{"compound": "Zr4Nb4Si8Sb4Se3S", "space_group": "P4mm", "method": "PBEsol", "mean surface energy of the equilibrium shape [J/m²]": 0.81, "share of the equilibrium shape on its main form of face [%]": 64, "flatness of the equilibrium shape": 3.84, "elongation of the equilibrium shape": 1, "sphericity of the equilibrium shape": 0.69, "formation energy of a 5 nm particle [eV per atom]": -0.700}
{"compound": "PdTe2Se4I2", "space_group": "P-1", "method": "r²SCAN+rVV10", "nearest neighbours (Se–Se) [Å]": 2.37, "nearest neighbours (Pd–Te) [Å]": 2.57, "nearest neighbours (Pd–I) [Å]": 2.64}
{"compound": "cubic BiCu₆O₈", "space_group": "Fm3̄m, no. 225", "method": "r²SCAN+U", "mean Bader charge (Bi) [e]": 2.22, "mean Bader charge (Cu) [e]": 1.12, "mean Bader charge (O) [e]": -1.12}
{"compound": "rhombohedral GaAl₄As₃Sb₂", "space_group": "R3m, no. 160", "method": "LDA", "formation energy [eV/atom]": -0.33}